Within DFT (r2SCAN), Cu2MgCr4S8 (R-3m) is found to have a shear modulus μ of 54.7 GPa, a Young's modulus of 138 GPa, a ν of 0.26, a density ρ of 4.06 g/cm3, an inverse volume compressibility of 96.6 GPa and a universal anisotropy index (5G_V/G_R + K_V/K_R − 6) of 0.13.
DyRh3B2 (P6/mmm) was studied in DFT (r2SCAN), where its shear modulus μ equals 114 GPa, its Young's modulus equals 294 GPa, its ν equals 0.29, its density ρ equals 10.5 g/cm3, its inverse volume compressibility equals 228 GPa and its universal anisotropy index (5G_V/G_R + K_V/K_R − 6) equals 0.25.